Calculated properties

Task: estimate the rVV10 result for Hf2 S5 Se1 Ti1 (Cm).
Answer: unit cell volume (18 atoms) 400.5 Å³

Q: What does LDA give for Ca2 Hf1 Ir4 Zr3 (C222)?
A: The cell volume is 423.8 Å³ and the number of atoms in the cell is 20.

Q: What does rev-vdW-DF2 give for RbScO2 (P63/mmc)?
A: The volume of the unit cell is 117.2 Å³ and the number of formula units Z is 2.

Task: estimate the PBEsol result for Al1 Na1 Se2 (C2).
Answer: unit cell volume (16 atoms) 587.0 Å³ and volume per atom 36.69 Å³

Task: estimate the PET-MAD-S 1.6 (machine-learned potential) result for eta2-AlCu.
Answer: cell volume 273.7 Å³ and number of formula units Z 10

Q: What does PBEsol give for Mg1 Pt2 Y1 (Fm-3m)?
A: The volume of the conventional unit cell (16 atoms) is 292.3 Å³.

Q: What does PET-OMAD-S (machine-learned potential) give for A15 triniobium aluminide?
A: The unit-cell volume is 136.3 Å³ and the number of atoms in the cell is 8.

Task: estimate the PBEsol result for C3 Co1 S6 Ta6 (C2/m).
Answer: unit-cell volume (Z = 2) 456.5 Å³ and volume per atom 14.26 Å³

Task: estimate the r2SCAN result for Nd2Sn2O7 (neodymium tin oxide) (Fd-3m).
Answer: cell volume V 1197 Å³ and number of atoms in the cell 88

Q: What does BLYP give for Al3 Nb2 Pt1 (P3m1)?
A: The unit cell volume is 104.7 Å³ and the number of atoms in the cell is 6.

Task: estimate the rVV10 result for At1 Hf1 N1 (Pmmn).
Answer: unit cell volume (Z = 2) 152.4 Å³

Task: estimate the r2SCAN+SOC result for Al1 Ga3 N4 (P3m1).
Answer: volume of the conventional unit cell 89.05 Å³, number of formula units Z 1 and volume per atom 11.13 Å³

Q: What does r2SCAN give for AgAlSe2 (silver aluminium diselenide) (P-4m2)?
A: The cell volume is 98.16 Å³ and the number of atoms in the cell is 4.

Task: estimate the GFN1-xTB (tight binding) result for Ga2Al2P3Sb (R3m).
Answer: volume of the unit cell (hexagonal axes) 551.7 Å³ and number of atoms in the cell 24

Q: What does PBE give for B1 Ge2 V1 (R3m)?
A: The volume of the unit cell (hexagonal axes, 12 atoms) is 209.3 Å³.

Q: What does r2SCAN give for Mn1 Si2 Ti2 (Immm)?
A: The cell volume (Z = 2) is 144.9 Å³.